Simulation summary

| Formula | Space group | Theory | Result |
|---|---|---|---|
| LiAg2Ge | Fm-3m, No. 225 | DFT (PBE) | unit-cell volume (16 atoms) 266.4 Å³ |
| Ba3Ta2VO9 | P-3m1, No. 164 | PBE+U | volume of the conventional unit cell (15 atoms) 212.1 Å³; volume per atom 14.14 Å³ |
| PtHg7 | Fm-3m, No. 225 | MACE-MPA-0 (machine-learned potential) | conventional cell volume (32 atoms) 736.3 Å³ |
| diamond-cubic germanium | Fd-3m, No. 227 | GFN1-xTB (tight binding) | volume of the unit cell 195.1 Å³; number of atoms in the cell 8 |
| BaNb7O9 | P4/mmm, No. 123 | DFT (PBEsol) | volume of the unit cell 215.4 Å³; number of formula units Z 1 |
| SeBr3 | Cm, No. 8 | vdW-DF | cell volume V 570.7 Å³; number of atoms in the cell 16 |
| BaRuSbF | P4/mmm, No. 123 | r2SCAN meta-GGA | unit cell volume (16 atoms) 366.6 Å³ |
| TmIrNiAs2 | P4/nmm | DFT (PBE) | unit-cell volume 172.0 Å³; number of atoms in the cell 10 |
| CaScAu2Si2 | P-6m2, No. 187 | r2SCAN meta-GGA | volume of the conventional unit cell (Z = 1) 115.5 Å³; volume per atom 19.25 Å³ |
| Sn2AsTe | R-3m, No. 166 | HSE06 hybrid DFT | conventional cell volume (hexagonal axes) 326.7 Å³; number of atoms in the cell 12 |
| Rb3Mn2F7 | I4/mmm, No. 139 | r2SCAN+U | unit-cell volume 401.3 Å³; number of formula units Z 2; volume per atom 16.72 Å³ |
| NaAgLi2ZrO4 | Cm | r2SCAN meta-GGA | unit cell volume (Z = 2) 220.0 Å³ |